crystal & space group & measured & method & result \\
\hline
PuH$_2$P$_2$O$_6$ & P$\bar{3}$m1 & - & r2SCAN+rVV10 shifted to the HSE06 gap & index of refraction at 589 nm for light polarized perpendicular to the c-axis 1.78; c-axis refractive index at 589 nm 1.67 \\
Ba3MnTa2O9 & P-3m1 & - & r2SCAN+U shifted to the HSE06 gap & index of refraction at 589 nm for light polarized perpendicular to the c-axis 2.12; c-axis refractive index at 589 nm 2.10 \\
phenakite-type GaLiSiO$_4$ & - & - & r2SCAN shifted to the HSE06 gap & index of refraction at 589 nm for light polarized perpendicular to the c-axis 1.61; c-axis refractive index at 589 nm 1.63 \\
Cu$_2$SrF$_{11}$ & I4/mcm & - & r2SCAN shifted to the HSE06 gap & index of refraction at 589 nm for light polarized perpendicular to the c-axis 2.45; c-axis refractive index at 589 nm 1.82 \\
NaNi(SO4)F & C2/c & - & r2SCAN+U shifted to the HSE06 gap & principal refractive index at 589 nm (10° from a) 1.61; principal refractive index at 589 nm (axis inclined 35° to c) 1.63; refractive index at 589 nm for light polarized along b 1.64 \\
Péligot's salt (KCrO$_3$Cl) & - & - & r2SCAN shifted to the HSE06 gap & index of refraction for 589 nm light polarized perpendicular to the bc-plane 1.88; refractive index at 589 nm for light polarized along b 1.94; c-axis refractive index at 589 nm 1.94 \\
monoclinic CrLaO4Br & C2/m & - & r2SCAN shifted to the HSE06 gap & refractive index at 589 nm for light polarized along b 2.17; c-axis refractive index at 589 nm 2.27; index of refraction for 589 nm light polarized perpendicular to the bc-plane 2.38 \\
Sr4F9 & I4/mmm & - & r2SCAN shifted to the HSE06 gap & index of refraction at 589 nm for light polarized perpendicular to the c-axis 2.10; c-axis refractive index at 589 nm 1.97 \\
Ca4H6O & P42/nmc & - & r2SCAN shifted to the HSE06 gap & index of refraction at 589 nm for light polarized perpendicular to the c-axis 1.87; c-axis refractive index at 589 nm 1.85 \\
9R-barium metasilicate & - & BaSiO3 (amorphous): refractive index 1.646 (at 589 nm) & r2SCAN shifted to the HSE06 gap & index of refraction at 589 nm for light polarized perpendicular to the c-axis 1.90; c-axis refractive index at 589 nm 1.88 \\
K3MnIn3Br8 & R-3m & - & r2SCAN+U+rVV10 shifted to the HSE06 gap & index of refraction at 589 nm for light polarized perpendicular to the c-axis 1.98; c-axis refractive index at 589 nm 1.93 \\
PaGeSe$_3$ & Pmc2$_1$ & - & r2SCAN+rVV10 shifted to the HSE06 gap & RI at 589 nm (along a) 3.24; refractive index at 589 nm for light polarized along b 3.34; c-axis refractive index at 589 nm 3.09 \\
CrNiMg$_{14}$O$_{16}$ & Pmmm & - & r2SCAN+U shifted to the HSE06 gap & RI at 589 nm (along a) 1.78; refractive index at 589 nm for light polarized along b 1.75; c-axis refractive index at 589 nm 2.29 \\
Sr2ScMoO6 & P21/c & - & r2SCAN+U shifted to the HSE06 gap & refractive index at 589 nm normal to the ab plane 1.27; refractive index at 589 nm for light polarized along b 1.75; RI at 589 nm (along a) 1.78 \\
UMg$_2$Li$_2$S$_6$ & C2/m & - & r2SCAN shifted to the HSE06 gap & refractive index at 589 nm normal to the ab plane 2.57; RI at 589 nm (along a) 2.70; refractive index at 589 nm for light polarized along b 2.80 \\
NiGd$_6$Cl$_{10}$ & P$\bar{1}$ & - & r2SCAN+rVV10 shifted to the HSE06 gap & principal refractive index at 589 nm (axis inclined 24° to c) 1.22; principal refractive index at 589 nm (30° from a) 1.36; n(589 nm) at 54° from the b axis 1.54 \\
PdMgCuO$_4$ & Imma & - & r2SCAN shifted to the HSE06 gap & RI at 589 nm (along a) 2.46; refractive index at 589 nm for light polarized along b 2.53; c-axis refractive index at 589 nm 2.51 \\
Pb$_8$InK$_3$Rb$_2$ & R$\bar{3}$m & - & r2SCAN shifted to the HSE06 gap + spin-orbit coupling & index of refraction at 589 nm for light polarized perpendicular to the c-axis 2.29; c-axis refractive index at 589 nm 3.66 \\
Zn$_3$YN$_3$ & P6$_3$/mmc & - & r2SCAN shifted to the HSE06 gap & index of refraction at 589 nm for light polarized perpendicular to the c-axis 2.75; c-axis refractive index at 589 nm 2.69 \\
Cs2Pd3Po4 & Fmmm & - & r2SCAN shifted to the HSE06 gap + spin-orbit coupling & RI at 589 nm (along a) 2.94; refractive index at 589 nm for light polarized along b 2.30; c-axis refractive index at 589 nm 2.62 \\
monoclinic LiNO2·H2O & P21/c & - & r2SCAN+rVV10 shifted to the HSE06 gap & index of refraction for 589 nm light polarized perpendicular to the bc-plane 1.42; c-axis refractive index at 589 nm 1.49; refractive index at 589 nm for light polarized along b 1.70 \\
In$_5$LiCl$_6$ & C2/m & - & r2SCAN+rVV10 shifted to the HSE06 gap & index of refraction for 589 nm light polarized perpendicular to the bc-plane 2.54; c-axis refractive index at 589 nm 2.92; refractive index at 589 nm for light polarized along b 3.95 \\
C16H14N4O2S & P-1 & - & r2SCAN+rVV10 shifted to the HSE06 gap & principal refractive index at 589 nm (11° from a) 1.59; refractive index n for 589 nm light polarised nearly perpendicular to (010) 1.97; principal refractive index at 589 nm (axis inclined 7° to c) 2.14 \\
LaNaKCl$_5$ & C2/c & - & r2SCAN+rVV10 shifted to the HSE06 gap & c-axis refractive index at 589 nm 1.61; refractive index at 589 nm for light polarized along b 1.64; index of refraction for 589 nm light polarized perpendicular to the bc-plane 1.64 \\
InSr$_2$SbTe$_5$ & Cmc2$_1$ & - & r2SCAN+rVV10 shifted to the HSE06 gap & RI at 589 nm (along a) 6.18; refractive index at 589 nm for light polarized along b 3.62; c-axis refractive index at 589 nm 4.93 \\